Formula & Space group & Theory & Result \\
\hline
TiO2(B) & C2/m & SevenNet-0 (machine-learned potential) & cell volume 293.3 Å³; number of atoms in the cell 24 \\
Tm5Rh4Si10 & P4/mbm & r²SCAN & volume of the conventional unit cell 654.7 Å³; number of formula units Z 2 \\
Mo2FeCsO8 & P-3m1 & PET-OMat-S (machine-learned potential) & volume of the conventional unit cell (12 atoms) 232.0 Å³ \\
Sn3InNaSe2S6 & P-3m1 & r2SCAN+rVV10 & volume of the unit cell 318.0 Å³; number of atoms in the cell 13 \\
GaInNAs & Pmm2 & GGA-PBE & volume of the conventional unit cell 78.68 Å³; number of formula units Z 1; volume per atom 19.67 Å³ \\
MoZrC2 & P-6m2 & PET-OMAD-S (machine-learned potential) & unit cell volume (4 atoms) 44.65 Å³; volume per atom 11.16 Å³ \\
PtGe & F-43m & vdW-DF-cx & cell volume 174.7 Å³; number of formula units Z 4; volume per atom 21.84 Å³ \\
NbMo2RuN4 & P3m1 & SOGGA & unit cell volume (Z = 1) 79.32 Å³; volume per atom 9.916 Å³ \\